Computed values

NpFe4Al8 (space group I4/mmm) by r2SCAN => cell volume per atom 14.7 Å3/atom
Mg2BeBN3 (space group P63/mmc) by rSCAN => computed min. direct gap 3.598 eV
K3Cd2SbO6 (space group #12), Va_O center, 4i site at (0.27, 0, 0.69) by r2SCAN with HSE06 band edges (remark: further charges may be stable) => (+2/+1) CTL above the VBM 1.91 eV, (+2/+1) CTL below the CBM 1.42 eV, (+1/0) CTL above the VBM 2.22 eV, donor ionization energy (+1/0) 1.11 eV
Ti3TaFe2Ru6Ge4 (space group #166), double counting: fixed, bands: r2scan, kelvin: 600 by r2SCAN+DMFT at 600 K with a fixed double counting => relative DMFT spectral weight of the magnetic ions at the poorer gap edge (taken as 0 for no gap or a gap set by a wide band) 0.00 %
PdPt5Sn2 (space group #55) by r2SCAN => average interband ε₂ between 800 and 2500 nm 23
Au5InGe (space group #123) by r2SCAN => imaginary part of the interband dielectric function at 3 eV 8.4, imaginary part of the interband dielectric function at 5 eV 5.1
NbO (space group #221), Co as a dilute alloying solute by r2SCAN (remark: it replaces Nb) => ΔH_soln (at solute saturation) 1.54 eV, volume change -3.5 Å³ per solute atom, solute magnetic moment 1.9 μB
Mg2MnO4 (space group Cmmm) by r2SCAN + SOC => magnetocrystalline anisotropy K 0.12 MJ/m³, magneto-crystalline anisotropy energy E_MCA 0.053 meV per magnetic atom
Ni7Ir3 (space group #12) by r2SCAN => density of states at the Fermi level with spin-orbit coupling 1.25 per eV per atom, atomisation energy per atom including spin-orbit effects 5.08 eV atom⁻¹
wurtzite CdS, Va_Cd center, under the most favorable growth conditions for the defect by r2SCAN+rVV10 with HSE06 band edges => defect formation energy at the valence band maximum (q = -2) 4.50 eV
EuMnH5 (space group Pnma) by r2SCAN => H 1s orbital occupancy per atom 1.1, barycentre of the filled part of the H 1s band referenced to the Fermi energy -5.29 eV
GaP, C_P center, under the most favorable growth conditions for the defect by r2SCAN with HSE06 band edges => formation energy for EF in the middle of the band gap 1.23 eV
Ba2Rh2Si (space group R-3m) by SevenNet-0 (machine-learned potential) => frequency of the lowest Γ-point optical mode (negative values denote imaginary frequencies) 37.12 cm-1
Ba3Al10GeO20 (space group #12) by r2SCAN => Ba 5p orbital occupancy per atom 5.9, mean energy of the filled barium 5p states measured from the valence band edge -10.03 eV, Al 3p orbital occupancy per atom 0.7, mean energy of the filled aluminum 3p states measured from the valence band edge -3.25 eV, Ge 4s orbital occupancy per atom 0.6, mean energy of the filled germanium 4s states measured from the valence band edge -7.16 eV
P63/mmc NbSe2(0001) on F-43m TiPtGe(110) by r2SCAN+rVV10 => minimum distance across the interface d_min 2.48 Å, interface dipole potential 1.64 eV
Sc2Mg2Pd (space group #139) by r2SCAN => intraband plasma frequency 4.30 eV, RMS Fermi velocity 5.70 ×10⁵ m/s, ρλ 15.9 ×10⁻¹⁶ Ω m², minimum plasma energy ħω_p 3.01 eV, highest plasma frequency ωp in any direction 4.81 eV, ρλ product along the best axis 13.3 ×10⁻¹⁶ Ω m²
GaTaO4 (space group #65) by rSCAN => reciprocal of the direction-averaged inverse hole effective mass 1.737 m0
Pt3Ge2Si2 (space group #12) by r2SCAN => CIE L* 79, colour parameter a* -2, CIE b* 5, chroma (C*ab) 5
Ni(111) on YF3(001) (β-YF3 structure) by r2SCAN+rVV10 with HSE06 band edges => ΦBn 4.34 eV
hexagonal Ti3Sn, Cd_Sn center, 1/6 substitution by v2-sregTM => average DOS within approximately ±0.4 eV of the Fermi level 1.163 states/eV per atom
ScCr2B6 (space group #71) by r2SCAN => computed band gap 0.00 eV
Ag2CdSiSe4 (space group I-42m) by HSE06 => computed band gap 1.37 eV
AgRhF5 (space group #15) by r2SCAN shifted to the HSE06 gap => long-wavelength index of refraction 2.97, high-frequency dielectric constant 8.85, refractive index at 589 nm 1.72, birefringence Δn at long wavelengths 1.956, birefringence at 589 nm 0.830, direct absorption onset at α = 1 μm⁻¹ 0.99 eV
CsCeZnS3 (space group #63) by r2SCAN+rVV10 => net spin moment 0.00 Bohr magnetons per atom